Q: What does HSE06 give for C on Si's site next to a vacancy of Si in beta-Si3N4 (P63/m) (remark: some electrons of C_Si–v_Si(-6) may be the host's own; C_Si–v_Si(-6) may not be converged; C_Si–v_Si can rearrange into a lower defect)?
A: The metastable transition level above valence band (-5/-6) is 4.78 eV and the metastable transition level below conduction band (-5/-6) is 0.99 eV.

Task: estimate the HSE06 result for N on O's site next to Ta on Sn's site in rutile SnO2 (P42/mnm).
Answer: metastable transition level above valence band (+5/+4) 0.36 eV, metastable transition level below conduction band (+5/+4) 2.48 eV, metastable transition level above valence band (+4/+3) 0.49 eV, metastable transition level below conduction band (+4/+3) 2.35 eV, metastable transition level above valence band (+3/+2) 0.69 eV and metastable transition level below conduction band (+3/+2) 2.15 eV